DFT results

We ran PBE on TmNi2Si2 [I4/mmm] and found that its unit cell volume is 150.0 Å³, its number of formula units Z is 2 and its volume per atom is 15.00 Å³.

When pyrochlore Y2Zr2O7 is calculated with SevenNet-l3i5 (machine-learned potential), the unit cell volume (Z = 8) is 1193 Å³.

We ran r²SCAN on In6S7 [P21/m] and found that its unit cell volume (Z = 2) is 609.2 Å³ and its volume per atom is 23.43 Å³.

When Nb2V5Cu3 [P2/m] is calculated with r²SCAN, the unit cell volume is 414.0 Å³, the number of formula units Z is 3 and the volume per atom is 13.80 Å³.

When CaIn2 [Imma] is calculated with r²SCAN, the unit cell volume (Z = 4) is 327.8 Å³.

We ran PBEsol on KZn7Pd7NbF48 [P1] and found that its unit cell volume is 822.4 Å³ and its number of formula units Z is 1.

When Pd14CuAg [Amm2] is calculated with r²SCAN, the unit cell volume (32 atoms) is 477.4 Å³ and the volume per atom is 14.92 Å³.

When SrSiS3 [Pm-3m] is calculated with r²SCAN, the unit cell volume (Z = 1) is 100.8 Å³ and the volume per atom is 20.16 Å³.

We ran PET-OMat-S (machine-learned potential) on RuAl4Ni5 [P3m1] and found that its unit cell volume is 130.0 Å³ and its number of atoms in the cell is 10.

When HgCd2SSe2 [P3m1] is calculated with HSE06, the unit cell volume is 168.1 Å³ and the number of atoms in the cell is 6.

When MnAu4 [I4/m] is calculated with r²SCAN, the unit cell volume (Z = 2) is 170.4 Å³.

We ran PBEsol on Si3CSe8 [C2] and found that its unit cell volume (Z = 2) is 689.7 Å³.

We ran PET-OMAD-S (machine-learned potential) on B3PAsSb [Cm] and found that its unit cell volume (Z = 2) is 169.1 Å³.

We ran PBEsol on HfIrSb [P42/mmc] and found that its unit cell volume (6 atoms) is 126.3 Å³.

We ran vdW-DF3-opt2 on Ni3N [P6322] and found that its unit cell volume is 77.22 Å³, its number of atoms in the cell is 8 and its volume per atom is 9.652 Å³.

When Li2RhGa [F-43m] is calculated with PBEsol, the unit cell volume (16 atoms) is 210.1 Å³ and the volume per atom is 13.13 Å³.